Calculated properties

Q: What does r²SCAN give for TlRh2As2 (I4/mmm)?
A: The net magnetic moment is 0.00 μB/formula unit.

Task: estimate the r²SCAN result for Ga4Ti2Sc (I4/mmm).
Answer: net magnetic moment 0.00 μB/formula unit

Q: What does vdW-DF-cx give for VCoTi2Si2 (R3m) (remark: another spin order may be lower)?
A: The net magnetic moment is 1.48 μB/formula unit.

Task: estimate the r²SCAN result for BaP2N4 (P6_322).
Answer: net magnetic moment 0.00 μB/formula unit

Q: What does GGA-PBEsol give for Mn3Ti9CN2 (P-3m1) (remark: another spin order may be lower)?
A: The net magnetic moment is 7.15 μB/formula unit.

Q: What does GGA-PBEsol give for Tc4ScGe2 (Pnnm)?
A: The net magnetic moment is 0.00 μB/formula unit.

Q: What does GGA-PBE give for TiNbO4 (P2_1/c) (remark: other calculations of this phase find no net moment)?
A: The net magnetic moment is 0.51 μB/formula unit.

Q: What does r2SCAN+rVV10 give for NbTi2B4Cl2 (P-3m1)?
A: The net magnetic moment is 0.00 μB/formula unit.

Q: What does r²SCAN give for Sc2Ni2Pd7Zn7 (Cmmm)?
A: The net magnetic moment is 0.00 μB/formula unit.

Q: What does r²SCAN give for AuAgPd2V2 (C2) (remark: doubtful)?
A: The net magnetic moment is 0.09 μB/formula unit.

Task: estimate the r²SCAN result for Pa2SrO6 (P6_3/mcm).
Answer: net magnetic moment 0.00 μB/formula unit

Task: estimate the r²SCAN result for Ga13Co3Rb2 (Pmma).
Answer: net magnetic moment 0.00 μB/formula unit

Task: estimate the r²SCAN result for orthorhombic perovskite ScSmO3 (remark: 4f moments left out).
Answer: net magnetic moment 0.00 μB/formula unit

Task: estimate the r²SCAN result for BaWF8 (P42/mbc).
Answer: net magnetic moment 0.00 μB/formula unit

Q: What does r²SCAN give for Rh3MnMo2 (P4/mmm)?
A: The net magnetic moment is 0.00 μB/formula unit.

Q: What does r²SCAN give for In5CdO8 (F-43m)?
A: The net magnetic moment is 0.00 μB/formula unit.

Q: What does r²SCAN give for IrNi3Y2As4 (P-4m2)?
A: The net magnetic moment is 0.00 μB/formula unit.

Q: What does r²SCAN give for Fe2Ni12GaSn (I4/mmm) (remark: another spin order may be lower)?
A: The net magnetic moment is 12.28 μB/formula unit.

Task: estimate the r2SCAN+U result for LiGe2MoO6 (C2/c).
Answer: net magnetic moment 0.00 μB/formula unit

Q: What does r²SCAN give for Ir3CrNa4S8 (R-3m)?
A: The net magnetic moment is 0.00 μB/formula unit.

Task: estimate the r2SCAN+rVV10 result for PuAgLi2Br8 (P-1).
Answer: net magnetic moment 0.00 μB/formula unit

Task: estimate the r²SCAN result for SrMgF4 (Cmc21).
Answer: net magnetic moment 0.00 μB/formula unit

Task: estimate the GGA-PBEsol result for monoclinic NiNaO2 (remark: other calculations of this phase find no net moment).
Answer: net magnetic moment 1.00 μB/formula unit

Q: What does TPSS give for NiPtCoFe (Cm) (remark: another spin order may be lower)?
A: The net magnetic moment is 5.33 μB/formula unit.